Simulation summary

crystal & symmetry & method & result \\
\hline
NaTl2WF6 & Fm-3m & r²SCAN & unit cell volume (40 atoms) 637.6 Å³ \\
LuHfIn & P4/nmm & SG4 & unit cell volume 146.4 Å³; number of formula units Z 2; volume per atom 24.40 Å³ \\
MnPd6Sb & P4/mmm & PET-OMat-S (machine-learned potential) & unit cell volume (Z = 1) 126.7 Å³ \\
Fr3OI & P63/mmc & r²SCAN & unit cell volume (Z = 2) 435.6 Å³; volume per atom 43.56 Å³ \\
HfCoVSi2 & I-4m2 & PBE & unit cell volume 146.6 Å³; number of formula units Z 2; volume per atom 14.66 Å³ \\
BiFe3O3(TeO3)3 & R3c & r²SCAN+U & unit cell volume (hexagonal axes, Z = 6) 1843 Å³; volume per atom 16.17 Å³ \\
Ra2GaSi3H & P3m1 & r²SCAN & unit cell volume (7 atoms) 171.2 Å³ \\
Sc3SnO & Pm-3m & HSE12s & unit cell volume 86.84 Å³; number of atoms in the cell 5; volume per atom 17.37 Å³ \\
FeTiTe & F-43m & r²SCAN+rVV10 & unit cell volume 197.8 Å³; number of atoms in the cell 12 \\
Na3AlSe3 & P21/c & r²SCAN+rVV10 & unit cell volume 692.2 Å³; number of formula units Z 4 \\
Ti2RhIr3Zn2 & Pn-3m & r²SCAN & unit cell volume (Z = 2) 224.0 Å³ \\
Cu3Al5 & Pm & EAM (force field) & unit cell volume 120.4 Å³; number of atoms in the cell 8 \\
BaMgAgAu & R3m & r²SCAN & unit cell volume (hexagonal axes) 332.4 Å³; number of formula units Z 3 \\
Y8RhGa3 & P63mc & r²SCAN & unit cell volume 618.7 Å³; number of formula units Z 2 \\
TaCo4Ga3 & I4/mmm & r²SCAN & unit cell volume 196.8 Å³; number of atoms in the cell 16 \\
spinel MgSc2Se4 & - & r²SCAN & unit cell volume (56 atoms) 1396 Å³ \\